Q: What does r²SCAN give for Ti₃PtZn₂ (P4mm)?
A: The Drude plasma frequency is 1.99 eV, the √⟨v_F²⟩ is 1.96 ×10⁵ m/s, the ρλ is 27.4 ×10⁻¹⁶ Ω m², the minimum plasma frequency is 0.80 eV, the largest principal value of ω_p is 2.37 eV and the product of resistivity and electron mean free path along the most favourable axis is 19.5 ×10⁻¹⁶ Ω m².

Task: estimate the PET-OMAD-S (machine-learned potential) result for GaAlAsSb (Pmm2) (-1.5% (001) biaxial strain).
Answer: energy relative to the unstrained structure 3.055 meV per atom and mean in-plane stress σ_∥ (positive = tensile) -1.278 GPa